BaRhS$_2$ (Cmcm, No. 63) / r²SCAN+rVV10 / volume of the conventional unit cell (Z = 4) 390.9 Å³
AgTiNS (Pmn2$_1$, No. 31) / DFT (r2SCAN) / conventional cell volume (Z = 2) 120.4 Å³
Ca$_2$MgS$_3$ (P$\bar{3}$m1, No. 164) / DFT-PBEsol / conventional cell volume (Z = 1) 123.9 Å³
Ga$_2$Al$_2$P$_3$Sb (C2, No. 5) / DFT (r2SCAN) / cell volume V 357.3 Å³ / number of formula units Z 2